According to DFT (r2SCAN), RhLaSrO4 [I4mm, tetragonal] has an interband contribution to ε2 at 0.5 eV of 0.04, an interband contribution to ε2 at 0.75 eV of 0.00, an interband contribution to ε2 at 1 eV of 0.01, an interband contribution to ε2 at 1.25 eV of 0.30, an interband contribution to ε2 at 1.5 eV of 0.89 and an interband contribution to ε2 at 2 eV of 2.6. According to DFT (r2SCAN), GaCuRhMg [F-43m, cubic] has an interband contribution to ε2 at 3 eV of 8.1 and an interband contribution to ε2 at 5 eV of 6.6. At the DFT (r2SCAN) level, Au6Pd6Ca [Immm, orthorhombic] shows an interband contribution to ε2 at 3 eV of 10 and an interband contribution to ε2 at 5 eV of 5.1. At the DFT (r2SCAN) level, Ca2MgPd3 [R-3m] shows an interband contribution to ε2 at 3 eV of 7.3 and an interband contribution to ε2 at 5 eV of 5.5.